First-principles data

When tetragonal AgTiHf (I4mm) is calculated with MACE-MPA-0 (machine-learned potential), the cell volume V (6 atoms) is 113.7 Å³.